DFT results

galena (PbS) (space group #225) was studied in HSE06 with spin-orbit coupling, where its inversion energy by HSE06 (negative if inverted) equals 0.31 eV, its band gap by HSE06 with spin-orbit coupling equals 0.31 eV and its topological band gap by HSE06 equals 0.00 eV.